Computed values

We ran PBEsol+DMFT on PtNi3Cu2 (P-3m1) and found that its Sommerfeld coefficient γ is 48.666 mJ/(mol K²).
We ran PBEsol+DMFT on a (100) slab of Y2Ni2Ga (Immm) (4.1 Å film) and found that its Sommerfeld coefficient γ is 21.140 mJ/(mol K²).
We ran PBEsol+DMFT on NiSbSn (R-3m) (-0.5% biaxial strain in the (0001) plane) and found that its Sommerfeld coefficient γ is 3.975 mJ/(mol K²).
When ZrCrGe (P-62m) is calculated with PBEsol+DMFT, the Sommerfeld coefficient γ is 44.28 mJ/(mol K²).